Bi$_2$MgPdO$_6$ (bismuth magnesium palladium oxide) in P2$_1$/c / DFT (r2SCAN) / max. phonon frequency 629 1/cm / highest LO phonon frequency at Γ 619 1/cm / average phonon frequency ⟨ω⟩ 314 1/cm / T$_D$ derived from the average phonon frequency 602 K / widest gap in the phonon density of states 14 1/cm / zero-point energy 58.4 meV/atom
SrMn$_3$(PO$_4$)$_3$ in Imma / r2SCAN+U / max. phonon frequency 1164 1/cm / highest LO phonon frequency at Γ 1163 1/cm / average phonon frequency ⟨ω⟩ 456 1/cm / T$_D$ derived from the average phonon frequency 874 K / widest gap in the phonon density of states 166 1/cm / zero-point energy 84.7 meV/atom
intermetallic LaPd$_2$Al$_3$ in P6/mmm / DFT (r2SCAN) / max. phonon frequency 404 1/cm / average phonon frequency ⟨ω⟩ 175 1/cm / T$_D$ derived from the average phonon frequency 336 K / widest gap in the phonon density of states 7 1/cm / zero-point energy 32.6 meV/atom / heat capacity per unit mass at constant volume and 298 K 0.322 J/g·K
YSc2N3 in P-3m1 / DFT (r2SCAN) / max. phonon frequency 635 1/cm / average phonon frequency ⟨ω⟩ 346 1/cm / T$_D$ derived from the average phonon frequency 663 K / widest gap in the phonon density of states 0 1/cm / zero-point energy 64.3 meV/atom / heat capacity per unit mass at constant volume and 298 K 0.532 J/g·K
La$_2$Hf$_2$O$_5$Se$_2$ in I4/mmm / DFT (r2SCAN) / max. phonon frequency 961 1/cm / highest LO phonon frequency at Γ 961 1/cm / average phonon frequency ⟨ω⟩ 262 1/cm / T$_D$ derived from the average phonon frequency 502 K / widest gap in the phonon density of states 100 1/cm / zero-point energy 48.7 meV/atom
K$_2$Na$_2$CeO$_4$ (potassium sodium cerium oxide) in C2/m / DFT (r2SCAN) / max. phonon frequency 536 1/cm / highest LO phonon frequency at Γ 534 1/cm / average phonon frequency ⟨ω⟩ 240 1/cm / T$_D$ derived from the average phonon frequency 461 K / widest gap in the phonon density of states 0 1/cm / zero-point energy 44.7 meV/atom
SnSiO$_3$ in P2/c / DFT (r2SCAN) / max. phonon frequency 1162 1/cm / highest LO phonon frequency at Γ 1162 1/cm / average phonon frequency ⟨ω⟩ 430 1/cm / T$_D$ derived from the average phonon frequency 824 K / widest gap in the phonon density of states 43 1/cm / zero-point energy 79.9 meV/atom
LaCuSe$_2$ (lanthanum copper selenide) in P2$_1$/c / r2SCAN+rVV10 (remark: may be too low, without LO-TO splitting) / max. phonon frequency 240 1/cm
LiCrAs$_2$O$_7$ in C2 / r2SCAN+U (remark: has imaginary modes) / max. phonon frequency 1008 1/cm / highest LO phonon frequency at Γ 1008 1/cm
intermetallic Co$_2$Al$_9$ in P2$_1$/c / DFT (r2SCAN) / max. phonon frequency 456 1/cm / average phonon frequency ⟨ω⟩ 254 1/cm / T$_D$ derived from the average phonon frequency 488 K / widest gap in the phonon density of states 20 1/cm / zero-point energy 47.3 meV/atom / heat capacity per unit mass at constant volume and 298 K 0.665 J/g·K
intermetallic ZrPtAl in P$\bar{6}$2m / DFT (r2SCAN) / max. phonon frequency 344 1/cm / average phonon frequency ⟨ω⟩ 177 1/cm / T$_D$ derived from the average phonon frequency 340 K / widest gap in the phonon density of states 72 1/cm / zero-point energy 33.0 meV/atom / heat capacity per unit mass at constant volume and 298 K 0.222 J/g·K
K$_2$FeC$_4$O$_4$ in Fddd / DFT (r2SCAN) / max. phonon frequency 1934 1/cm / average phonon frequency ⟨ω⟩ 479 1/cm / T$_D$ derived from the average phonon frequency 918 K / widest gap in the phonon density of states 1033 1/cm / zero-point energy 89.0 meV/atom / heat capacity per unit mass at constant volume and 298 K 0.793 J/g·K